We ran DFT (r2SCAN) on Ba2LaO6Ru [R-3] and found that its total spin moment per formula unit is 0.00 μB.
We ran r2SCAN+U+rVV10 on Ag2Br4Fe [I-42m] and found that its total spin moment per formula unit is 0.00 μB.
We ran DFT-PBE on Bi2MnTi4 [I4/mcm] and found that its total spin moment per formula unit is 0.62 μB.
We ran HSEsol on MoV3Se8 [C2/m] (remark: another spin order may be lower) and found that its total spin moment per formula unit is 4.57 μB.